[HSE] MoPt2Ni [P4/mmm, No. 123]: density of states within about 0.2 eV of the Fermi level = 0.467 states/eV per atom, spin polarisation near the Fermi level = 81.59 %, shear modulus (Hill average) = 106.0 GPa, Young's modulus (Hill average) = 268.0 GPa, elastic constant C11 = 364.6 GPa, elastic constant C12 = 156.1 GPa
[r²SCAN] ordered Hf0.5Zr0.5O2 [Pc, No. 7], Sr–Sr defect pair (SrHf–SrHf), long-range-ordered alloy (remark: Sr_Hf–Sr_Hf(-4) can rearrange into a lower defect): binding energy (positive if they attract) (Sr_Hf(-2) + Sr_Hf(-2) → Sr_Hf–Sr_Hf(-4)) = -0.72 eV
[r2SCAN+rVV10] Sr4P2Se [Fd-3m, No. 227], temp. 300 K: lattice thermal conductivity = 3.4 W/(m K), isotopically pure lattice thermal conductivity = 3.4 W/(m K), lattice thermal conductivity in 100 nm grains = 2.2 W/(m K), lattice thermal diffusivity = 3.1 mm²/s, isochoric heat capacity = 1.08 MJ/(m³ K), heat capacity weighted anharmonic linewidth percent of frequency = 1.3
[r²SCAN] nickel subsulphide (Ni3S2) [P-421m, No. 113]: electrons per atom (filled shells, Ni 3d) = 8.8, band centre from the Fermi level (filled shells, Ni 3d) = -1.99 eV, electrons per atom (filled shells, S 3p) = 4.6, band centre from the Fermi level (filled shells, S 3p) = -5.73 eV
[r2SCAN + spin-orbit coupling] C2H2KN5O2 [P21/c, No. 14]: r2SCAN gap with the coupling = 4.26 eV
[WC] Mg5AgSn4 [P4/mmm, No. 123], (110) surface, 9.4 Å thick film (remark: doubtful): density of states within about 0.2 eV of the Fermi level = 0.357 states/eV per atom
[r2SCAN+rVV10] Sr3Al2Sb4 [C2/m, No. 12]: calculated band gap with spin-orbit coupling = 0.00 eV
[r2SCAN+rVV10] sodium octahydridotriborate (NaB3H8) [Pmn21, No. 31]: vibrational free energy (50 K) = 199 meV/atom, vibrational free energy (100 K) = 198 meV/atom, vibrational free energy (200 K) = 193 meV/atom, vibrational free energy (298 K) = 184 meV/atom, vibrational free energy (600 K) = 137 meV/atom, vibrational free energy (1000 K) = 38 meV/atom
[r²SCAN] aluminium antimonide (AlSb) [P42/mnm, No. 136], (101) surface, 11.3 Å thick film: calculated band gap = 1.14 eV [observed: bulk AlSb (zincblende, F-43m): band gap 1.58 eV (300 K)]
[r²SCAN] Mg2SeS [R-3m]: strongest infrared line = 207 cm-1, strongest infrared line's intensity = 1366 km/mol, total infrared intensity = 2070 km/mol, highest polar longitudinal frequency = 367 cm-1
[LDA] In2SiSTe2 [P3m1, No. 156] (remark: doubtful: it relaxed to a cell whose proportions differ from the given one's by over 8%): volume = 24.4 Å³/atom
[r²SCAN] TiPt3 [P63/mmc, No. 194]: states at the Fermi level per eV per atom of its element (Ti 3d) = 0.16, states at the Fermi level per eV per atom of its element (Pt 5d) = 0.19
[r2SCAN + spin-orbit coupling] Li(NH3)B3H8 [Cc], electrons: highest power factor over relaxation time (300 K) = 12 ×10¹⁰ W/(m K² s), highest power factor over relaxation time (600 K) = 26 ×10¹⁰ W/(m K² s), highest power factor over relaxation time (900 K) = 32 ×10¹⁰ W/(m K² s)
[GGA-PBEsol] Mg3Pd4Al2 [P-3m1, No. 164] (remark: without LO-TO splitting): highest zone-center phonon = 320 cm-1
[Boltzmann equation in r2SCAN+rVV10] MgAl2S4 [Pnma]: share of the lattice thermal conductivity that is tunnelling between modes at 300 K by the Boltzmann equation in r2SCAN = 6.83 %, ratio of the best direction's lattice thermal conductivity to the worst's at 300 K by the Boltzmann equation in r2SCAN = 2.00, lattice thermal conductivity in its worst direction at 300 K by the Boltzmann equation in r2SCAN = 3.97 W/(m K), mean width of the phonons, as a share of their frequency, at 300 K by the Boltzmann equation in r2SCAN = 1.29 %, mean lattice thermal conductivity in r2SCAN with dispersion forces at 300 K = 5.95 W/(m K)
[r²SCAN] TaRu2 [Pnma, No. 62]: reflectance (450 nm) = 57 %, reflectance (550 nm) = 58 %, reflectance (633 nm) = 57 %, reflectance (650 nm) = 57 %